DFT results

Crystal  Symmetry  Theory  Remark  Result  expt.
francium manganese gallium fluoride FrMnGaF6  Imma  HSE06  -  theoretical minimum direct energy gap 4.51 eV; theoretical electronic band gap Eg with SOC included 4.46 eV  -
CaCoGe2O6  C2/c  HSE06  -  theoretical minimum direct energy gap 3.39 eV  -
thallium lead cerium bromide TlPbCeBr6  P-31c  HSE06  -  theoretical minimum direct energy gap 4.37 eV  -
NaCa3GeSe3  P-42m  HSE06  -  theoretical minimum direct energy gap 0.67 eV; theoretical electronic band gap Eg with SOC included 0.09 eV  -
CuMnGaSe3  Cm  HSE06  -  theoretical minimum direct energy gap 1.43 eV  -
lithium niobium oxide Li3NbO4  Pmn21  GW (G0W0@r2SCAN)  -  theoretical minimum direct energy gap 8.43 eV; quasiparticle renormalization factor Z at the VBM 0.77; quasi-particle pole strength at the conduction band bottom 0.85; theoretical electronic band gap Eg with SOC included 8.19 eV; theoretical smallest same-k valence-to-conduction gap with SOC 8.41 eV  -
BiSb3S6  P21/m  HSE06  -  theoretical minimum direct energy gap 1.83 eV  -
lithium lanthanum neptunium oxide LiLaNpO5  C2/c  HSE06  -  theoretical minimum direct energy gap 3.85 eV  -
K6O(SO4)2  Fm-3m  HSE06  -  theoretical minimum direct energy gap 3.78 eV; theoretical electronic band gap Eg with SOC included 3.75 eV  -
barium holmium zinc oxide BaHo2ZnO5  Pnma  HSEsol  4f levels left out  theoretical minimum direct energy gap 4.65 eV  -
Ca2Zn2P3  C2/m  r²SCAN  -  theoretical minimum direct energy gap 0.64 eV  -
silver copper titanium selenide AgCuTiSe3  P21/m  r²SCAN  -  theoretical minimum direct energy gap 0.26 eV  -
ScOF  P21/c  GW (G0W0@r2SCAN)  -  theoretical minimum direct energy gap 7.83 eV; quasiparticle renormalization factor Z at the VBM 0.76; quasi-particle pole strength at the conduction band bottom 0.79  -
KV2IO8  C2/m  HSE06  -  theoretical minimum direct energy gap 2.96 eV; theoretical electronic band gap Eg with SOC included 2.42 eV; theoretical smallest same-k valence-to-conduction gap with SOC 2.86 eV  -
LiBiO2  Iba2  HSE06  -  theoretical minimum direct energy gap 3.49 eV  -
CaPuO2(SeO3)2  P-1  HSE06  -  theoretical minimum direct energy gap 2.57 eV  -
magnesium zinc telluride MgZn4Te5  P3m1  HSE06  -  theoretical minimum direct energy gap 2.29 eV; theoretical electronic band gap Eg with SOC included 1.98 eV; theoretical smallest same-k valence-to-conduction gap with SOC 1.98 eV  -
chromium nitride CrN2  P63/mmc  HSE06  -  theoretical minimum direct energy gap 0.72 eV; theoretical electronic band gap Eg with SOC included 0.69 eV  -
Yb2O2Se  P-3m1  HSE06  -  theoretical minimum direct energy gap 1.59 eV  -
Ba2Bi2CuZnF14  C2/c  HSE06  -  theoretical minimum direct energy gap 4.87 eV; theoretical electronic band gap Eg with SOC included 4.81 eV  -
Cs3TlMg2Br8  P-3m1  HSE06  -  theoretical minimum direct energy gap 5.00 eV; theoretical electronic band gap Eg with SOC included 4.48 eV; theoretical smallest same-k valence-to-conduction gap with SOC 4.70 eV  -
LiTl2TiCl6  C2/m  HSE06  -  theoretical minimum direct energy gap 2.75 eV; theoretical electronic band gap Eg with SOC included 2.67 eV  -
KSnBrF2  P21/m  HSE06  -  theoretical minimum direct energy gap 4.66 eV; theoretical electronic band gap Eg with SOC included 4.49 eV; theoretical smallest same-k valence-to-conduction gap with SOC 4.61 eV  -
barium copper tin selenide BaCu2SnSe4  Ama2  HSE06  -  theoretical minimum direct energy gap 1.57 eV  band gap = 1.72 eV (orthorhombic)